Computed values

## Sn₅Li₄O₁₂ (space group C2/c)
r²SCAN+U results
κ_L along a at 300 K (BTE, r2SCAN+U): 6.16 W/mK
lattice thermal conductivity along the b axis at 300 K (BTE, r2SCAN+U): 5.01 W/mK
κ_L along c at 300 K (r2SCAN+U, phonon BTE): 3.83 W/mK
largest principal value of the r2SCAN+U BTE lattice thermal conductivity tensor at 300 K: 6.68 W/mK
phonon mean free path at 50% cumulative lattice thermal conductivity at 300 K (BTE, r2SCAN+U): 36.6 nm
directionally averaged isotopically pure lattice thermal conductivity κ_lat at 300 K from the Boltzmann transport equation with r²SCAN+U: 5.24 W/mK